formula, space group, theory, calculated energy difference ΔEg between the smallest direct and fundamental band gaps in TASK [eV]
monoclinic Mg₂ZnS₃, Cc, TASK, 0.00